| Crystal | Space group | Method | Result |
|---|---|---|---|
| VSiSb | P4/nmm | DFT (PBE) | unit cell volume (Z = 2) 99.54 Å³ |
| Ca1 I6 Rh1 Tl1 | P312 | r2SCAN meta-GGA | unit-cell volume 370.1 Å³; number of atoms in the cell 9 |